{"compound": "Sc2Mn2Ni3Ru", "space_group": "No. 69", "method": "PBEsol", "unit cell volume [Å³]": 435.8, "number of atoms in the cell": 32}
{"compound": "FeSb2", "space_group": "No. 58", "method": "SevenNet-0 (machine-learned potential)", "unit cell volume (Z = 2) [Å³]": 122.6, "volume per atom [Å³]": 20.44}
{"compound": "Nb3Ta", "space_group": "Fmmm", "method": "PET-OMAD-S (machine-learned potential)", "unit cell volume [Å³]": 562.7, "number of formula units Z": 8}
{"compound": "β-ZrNBr", "method": "r2SCAN+D4", "unit cell volume (hexagonal axes, Z = 6) [Å³]": 341.1, "volume per atom [Å³]": 18.95}
{"compound": "Ba2TaPbO6", "space_group": "No. 123", "method": "MACE-MPA-0 (machine-learned potential)", "unit cell volume (Z = 1) [Å³]": 161.6}
{"compound": "InF3", "space_group": "No. 221", "method": "r2SCAN", "unit cell volume (Z = 1) [Å³]": 70.76}
{"compound": "CaScCu2Ge2", "space_group": "No. 164", "method": "vdW-DF3-opt2", "unit cell volume (6 atoms) [Å³]": 107.0}
{"compound": "Mo3TlTe3", "space_group": "No. 176", "method": "SevenNet-l3i5 (machine-learned potential)", "unit cell volume (Z = 2) [Å³]": 381.1, "volume per atom [Å³]": 27.22}
{"compound": "SnSbBr", "space_group": "No. 156", "method": "optB88-vdW", "unit cell volume [Å³]": 98.19, "number of formula units Z": 1, "volume per atom [Å³]": 32.73}
{"compound": "CaSn2S3", "space_group": "No. 164", "method": "PBEsol+D3(BJ)", "unit cell volume [Å³]": 136.9, "number of formula units Z": 1, "volume per atom [Å³]": 22.82}
{"compound": "Cu2HgSnSSe3", "space_group": "No. 8", "method": "HISS+SOC", "unit cell volume (Z = 2) [Å³]": 377.6}
{"compound": "MgZnTe2", "space_group": "No. 6", "method": "HSE06", "unit cell volume [Å³]": 501.0, "number of formula units Z": 4}
{"compound": "Pb4TeSe3", "space_group": "No. 221", "method": "r2SCAN", "unit cell volume [Å³]": 247.8, "number of atoms in the cell": 8}
{"compound": "CdZnTe2", "space_group": "No. 156", "method": "LDA", "unit cell volume [Å³]": 121.4, "number of formula units Z": 1}
{"compound": "BiRuF6", "space_group": "No. 148", "method": "PBEsol", "unit cell volume (hexagonal axes) [Å³]": 361.9, "number of atoms in the cell": 24, "volume per atom [Å³]": 15.08}
{"compound": "Sr2VGeO6", "space_group": "No. 225", "method": "r2SCAN", "unit cell volume (40 atoms) [Å³]": 450.8}
{"compound": "BaAl2S4", "space_group": "No. 97", "method": "optB88-vdW", "unit cell volume (14 atoms) [Å³]": 362.8}
{"compound": "InAl3As4", "space_group": "Amm2", "method": "PBEsol", "unit cell volume [Å³]": 385.0, "number of formula units Z": 2}
{"compound": "Li2Zn3Al", "space_group": "P63/mmc", "method": "r2SCAN", "unit cell volume [Å³]": 189.6, "number of formula units Z": 2}
{"compound": "GaAlS3", "space_group": "No. 12", "method": "PET-OMat-S+D3(BJ) (machine-learned potential)", "unit cell volume [Å³]": 373.0, "number of formula units Z": 4}
{"compound": "CaPbO3", "space_group": "No. 140", "method": "LAK", "unit cell volume (20 atoms) [Å³]": 289.3, "volume per atom [Å³]": 14.46}
{"compound": "Ca10MgCd", "space_group": "I4/mmm", "method": "LDA", "unit cell volume [Å³]": 814.1, "number of atoms in the cell": 24}
{"compound": "CdMgTiSe4", "space_group": "No. 82", "method": "SG4", "unit cell volume [Å³]": 368.5, "number of atoms in the cell": 14}
{"compound": "NaLu6Sn2N9", "space_group": "P-31m", "method": "r2SCAN+rVV10", "unit cell volume [Å³]": 230.2, "number of atoms in the cell": 18}
{"compound": "Li4YAl8", "space_group": "I4/mmm", "method": "PBE", "unit cell volume (Z = 2) [Å³]": 434.2, "volume per atom [Å³]": 16.70}
{"compound": "P4O6", "space_group": "P21/m", "method": "r2SCAN+rVV10", "unit cell volume (20 atoms) [Å³]": 297.4}
{"compound": "B2 AuZn", "space_group": "Pm-3m", "method": "HSE06", "unit cell volume [Å³]": 31.75, "number of formula units Z": 1, "volume per atom [Å³]": 15.87}
{"compound": "LuFeO3 orthoferrite", "method": "vdW-DF-cx", "unit cell volume (Z = 4) [Å³]": 215.4}
{"compound": "Tl3AsSe3", "space_group": "No. 160", "method": "MS2", "unit cell volume (hexagonal axes, 21 atoms) [Å³]": 602.5}
{"compound": "Mg2Sc2Sn2O9", "space_group": "Pbcn", "method": "HSE06", "unit cell volume (Z = 4) [Å³]": 691.8}
{"compound": "MgHg2Zn3S6", "space_group": "No. 156", "method": "PET-MAD-S 1.6 (machine-learned potential)", "unit cell volume (Z = 1) [Å³]": 265.9, "volume per atom [Å³]": 22.16}
{"compound": "CuMg(SeO3)2", "space_group": "C2/m", "method": "r2SCAN", "unit cell volume (20 atoms) [Å³]": 271.4}